We ran DFT-r2SCAN on NaMoF₄ in P2/c and found that its net moment is 0.00 μB/formula unit.
When MgGa₂SnAs₄ in I4̄2m is calculated with HSEsol, the total magnetic moment is 0.00 μB per formula unit.
When SrSc₃InO₂ in P4/nmm is calculated with DFT-r2SCAN, the total magnetic moment is 0.00 μB per formula unit.
We ran DFT-HSE06 on Rb₂HgF₄ in I4/mmm and found that its total magnetic moment per formula unit is 0.00 μB.
We ran DFT-PBEsol on CrMn₂Ru in Fm3̄m (remark: doubtful) and found that its total magnetic moment is 3.93 μB per formula unit.
When Mg2ZrAlB8 in P2/m is calculated with DFT-r2SCAN, the total magnetic moment is 0.00 μB/formula unit.
We ran DFT-HSE06 on Cu2SiS3 in Imm2 and found that its total spin moment is 0.00 μB per formula unit.
When BaMg₂IrH₈ in R3̄m is calculated with r2SCAN+rVV10, the total spin moment per formula unit is 0.00 μB.
We ran r2SCAN+rVV10 on Sc₂GeS₅ in Pmmn and found that its magnetic moment is 0.00 μB per formula unit.
When ScAl(SH)2S2 in P1 is calculated with r2SCAN+rVV10, the total magnetic moment per formula unit is 0.00 Bohr magnetons.
We ran mBJ on defect chalcopyrite MnGa₂S₄ (remark: other calculations of this phase find no net moment) and found that its magnetic moment per formula unit is 5.00 μB.
When TlCu₃S₂ in C2/m is calculated with DFT-r2SCAN, the magnetic moment is 0.00 μB per formula unit.